Calculated properties

[hybrid DFT (HSE06)] monoclinic MoZrSe2Te2 [No. 10]: net magnetic moment μ = 0.30 Bohr magnetons per atom
[DFT (r2SCAN)] a-HfO2–crystalline CrNb interface, interfacial oxygen 7 nm⁻² (remark: a learned potential made the glass; this method failed its lab check): gate electrode EWF = 4.452 eV
[DFT (r2SCAN)] Li2PmCoH8 [P-3m1] (remark: 4f levels left out): energy above the convex hull = 0.0 meV per atom, ρ = 3.87 g cm⁻³
[DFT (r2SCAN)] orthorhombic Au2Y3Ca [No. 26]: shear modulus = 21.9 GPa, Young's modulus (Y) = 58.7 GPa, Poisson's ratio = 0.34, ρ = 7.21 g cm⁻³, incompressibility K = 59.7 GPa, elastic anisotropy index Aᵁ = 0.44
[DFT (r2SCAN)] orthorhombic CuSmSrS3 [No. 62]: principal component of the electric field gradient at the strontium site = -1.45 ×10²¹ V/m², asymmetry parameter η of the Sr EFG tensor = 0.82, magnitude of the Sr quadrupole coupling constant = 10.7 MHz, highest nuclear quadrupole resonance frequency of strontium = 1.68 MHz, principal component of the electric field gradient at the copper site = -1.00 ×10²¹ V/m², asymmetry parameter η of the Cu EFG tensor = 0.45
[DFT (r2SCAN)] monoclinic Zr2HfSc8 [No. 12]: bulk modulus = 59 GPa
[hybrid DFT (HSE06)] MgBeSi2Sb4 [I-4]: computed band-gap energy = 1.16 eV
[revM06] Li2GeSeTe [P21/m]: computed band-gap energy = 2.99 eV
[DFT (r2SCAN)] orthorhombic ZnAu2Mg3 [No. 65]: shear modulus = 31.4 GPa, Young's modulus (Y) = 83.2 GPa, Poisson's ratio = 0.32, ρ = 8.45 g cm⁻³, incompressibility K = 78.8 GPa, elastic anisotropy index Aᵁ = 3.8
[DFT (r2SCAN)] Y4Au10Cd3 [Cmce]: mean atomic volume = 20.5 A^3/atom
[r2SCAN+U] rhombohedral Mn2ZnMgO6 [No. 146]: root-mean-square displacement of Mg along one axis at 298 K = 0.070 Å, root-mean-square displacement of Zn along one axis at 298 K = 0.075 Å, root-mean-square displacement of Mn along one axis at 298 K = 0.054 Å, root-mean-square displacement of O along one axis at 298 K = 0.069 Å
[DFT (r2SCAN)] YZrAu6 [Pmm2]: DOS(EF) (with SOC) = 0.38 per eV per atom
[r2SCAN+rVV10] C13H12ClN3O3 [Cc]: minimum C–Cl interatomic distance = 1.74 Å
[r2SCAN with HSE06 band edges] InGa3O6 [P-1], N on O's site, site 2i at 0.46 0.35 0.93: emission FWHM at 300 K for electron capture in charge state 0 = 0.62 eV
[DFT (r2SCAN)] a-HfO2–Ni3Co interface (remark: a learned potential made the glass; this method failed a lab check: effective work function on HfO₂): gate electrode EWF = 4.288 eV
[r2SCAN shifted to the HSE06 gap] tetragonal PuNaK2F8 [No. 139]: refractive index in the long-wavelength limit = 1.54, ε_inf = 2.38, real refractive index (589 nm) = 1.57, optical birefringence (λ → ∞) = 0.002, birefringence value (Δn) at λ = 589 nm = 0.002, Abbe no. = 33